DFT results

| Crystal | Symmetry | Method | Result |
|---|---|---|---|
| Ti2Zn2Ga | No. 65 | DFT-r2SCAN | volume of the unit cell 155.3 Å³; number of atoms in the cell 10 |
| RbLiFe2O4 | No. 14 | r²SCAN+U | volume of the unit cell (32 atoms) 485.1 Å³ |
| KNCO | R3m | LAK | volume of the unit cell (hexagonal axes, 12 atoms) 226.9 Å³; volume per atom 18.91 Å³ |
| Cs2PtSb2 | No. 63 | DFT-PBEsol | volume of the unit cell 760.3 Å³; number of formula units Z 4; volume per atom 38.02 Å³ |
| anatase IrO2 | I41/amd | r²SCAN+D3(BJ) | volume of the unit cell (12 atoms) 143.7 Å³; volume per atom 11.98 Å³ |
| Ti2RuAl | No. 225 | DFT-PBEsol | volume of the unit cell 238.1 Å³; number of atoms in the cell 16; volume per atom 14.88 Å³ |
| YNi2GeSb | No. 107 | DFT-HSE06 | volume of the unit cell 175.0 Å³; number of atoms in the cell 10 |
| Pt3In2S2 | No. 166 | DFT-PBEsol | volume of the unit cell (hexagonal axes) 395.0 Å³; number of atoms in the cell 21 |